Computed values

Task: estimate the DFT-r2SCAN result for SnTiSc (space group P4/nmm).
Answer: Ti spin moment magnitude (with SOC) 0.80 Bohr magnetons